trirutile Ta2VO6
functional: r²SCAN+rVV10
cell volume V (Z = 2): 205.9 Å³
volume per atom: 11.44 Å³

copper tin nitride (Cu4SnN4) [P-43m, cubic]
functional: r²SCAN+D3(BJ)
volume of the unit cell: 105.8 Å³
number of atoms in the cell: 9

potassium cobalt oxide (KCo4O8) [I4/m, tetragonal]
functional: DFT (r2SCAN)
conventional cell volume: 251.7 Å³
number of formula units Z: 2

C2H5CdN3O5S [P-1, triclinic]
functional: r²SCAN+rVV10
unit cell volume: 374.0 Å³
number of formula units Z: 2
volume per atom: 11.00 Å³

Zr-Fe compound ZrFe3 [P6_3/mmc, hexagonal]
functional: DFT (r2SCAN)
unit cell volume (Z = 6): 343.2 Å³

potassium copper niobium sulfide (K2CuNbS4) [Fddd, orthorhombic]
functional: SCAN
unit cell volume (Z = 8): 1673 Å³

Mo-Ni compound MoNi3 [R-3m, rhombohedral]
functional: r²SCAN+rVV10
unit cell volume (hexagonal axes, Z = 3): 142.6 Å³
volume per atom: 11.88 Å³

Hf5C4O [I4/m, tetragonal]
functional: DFT (r2SCAN)
volume of the conventional unit cell: 247.0 Å³
number of atoms in the cell: 20
volume per atom: 12.35 Å³